Calculated properties

AgFeGe<sub>2</sub>O<sub>6</sub> in C2/c by r²SCAN+U -> hole mass along the b-axis 6.0 m_e, m<sub>h</sub> at 21° to the (001) plane normal 11 m_e, hole mass along an axis tilted 3° from [10−1] 26 m_e
TlCuGa2Br8 in P-3 by r²SCAN+rVV10 -> ab-plane hole mass 12 m_e, m<sub>h</sub>* along c 8.9 m_e
La<sub>3</sub>NpP<sub>2</sub>N<sub>8</sub> in P-3m1 by r2SCAN meta-GGA -> ab-plane hole mass 0.49 m_e
vanadium monosulfide in P6<sub>3</sub>/mmc by r2SCAN meta-GGA -> ab-plane hole mass 3.1 m_e, m<sub>h</sub>* along c 5.9 m_e